Values from experiment

LaIn3 (Pm-3m, AuCu3 type) | experimental | Sommerfeld coefficient 6.28 mJ/(mol K²)
Sr (low-temperature linear term, rough value) | experimental | Sommerfeld coefficient 3.64 mJ/(mol K²)
LiV2O4 (Fd-3m, spinel, approximate value) | experimental | Sommerfeld coefficient 450.1 mJ/(mol K²)
PrOs4P12 (Im-3, filled skutterudite) | experimental | Sommerfeld coefficient 56.4 mJ/(mol K²)
PrBa2Cu3O6.44 (tetragonal, linear term fitted below Pr magnetic ordering, 1.4 to 5 K) | experimental | Sommerfeld coefficient 59.6 mJ/(mol K²)
TaC0.93 (Fm-3m, B1) | experimental | Sommerfeld coefficient 2.68 mJ/(mol K²)
Ru (P63/mmc, A3) | experimental | Sommerfeld coefficient 2.8 mJ/(mol K²)
PrRu4As12 (Im-3, filled skutterudite) | experimental | Sommerfeld coefficient 70 mJ/(mol K²)